Computed values

r²SCAN+rVV10 run on ThSe(100) (Fm3̄m)/SrTiO₃(100) (Pm3̄m) interface (remark: this method failed a lab check: work of separation) finished: W_sep = 1.89 J/m^2